InGaTe2 (R-3m)
functional: DFT-HSE06
unit cell volume (hexagonal axes): 332.9 Å³
number of atoms in the cell: 12

orthorhombic ReB (rhenium boride) (Cmcm)
functional: DFT-r2SCAN
unit-cell volume: 80.32 Å³
number of formula units Z: 4

tetragonal KTaSi₂O₇ (P4bm)
functional: DFT-r2SCAN
volume of the unit cell (44 atoms): 617.3 Å³
volume per atom: 14.03 Å³

tetragonal MgGa₂SnAs₄ (magnesium gallium tin arsenide) (I-42m)
functional: r2SCAN+rVV10
volume of the unit cell (16 atoms): 397.4 Å³

rhombohedral Ti₂Ni₂AlP (titanium nickel aluminum phosphide) (R3m)
functional: DFT-r2SCAN
volume of the unit cell (hexagonal axes): 259.8 Å³
number of formula units Z: 3

monoclinic CuHg₂GaS₄ (copper mercury gallium sulfide) (Cm)
functional: DFT-HSE06
unit cell volume (Z = 2): 371.5 Å³

rhombohedral RbK₂ScCl₆ (rubidium potassium scandium chloride) (R-3)
functional: DFT-r2SCAN
unit cell volume (hexagonal axes, Z = 3): 963.4 Å³

rhombohedral Ru₂CoPtSi₈ (ruthenium cobalt platinum silicide) (R3m)
functional: DFT-PBE
cell volume V (hexagonal axes, 36 atoms): 534.3 Å³
volume per atom: 14.84 Å³

orthorhombic Na₃MnH₇ (sodium manganese hydride) (Fmm2)
functional: DFT-r2SCAN
unit cell volume: 422.0 Å³
number of formula units Z: 4

rhombohedral ordered In₀.₅Al₀.₅N (R3m)
functional: TPSS
volume of the unit cell (hexagonal axes): 157.6 Å³
number of atoms in the cell: 12

cubic ordered InAs₀.₇₅P₀.₂₅ (P-43m)
functional: CHGNet 0.3.0 (machine-learned potential)
volume of the conventional unit cell: 230.8 Å³
number of atoms in the cell: 8

monoclinic Co-Cu compound Co₆Cu (C2/m)
functional: DFT-r2SCAN
cell volume V: 152.6 Å³
number of atoms in the cell: 14

1T-NiTe2 (P-3m1)
functional: PET-OMat-S (machine-learned potential)
unit-cell volume (Z = 1): 68.37 Å³

trigonal Cu₂HfP₂ (copper hafnium phosphide) (P-3m1)
functional: LAK
unit cell volume: 78.43 Å³
number of atoms in the cell: 5

RbAc5P4Te2 (P-3m1)
functional: DFT-r2SCAN
unit cell volume (12 atoms): 419.6 Å³
volume per atom: 34.97 Å³

rock-salt YbS (Fm-3m)
functional: DFT-PBE
remark: doubtful
cell volume: 180.5 Å³
number of formula units Z: 4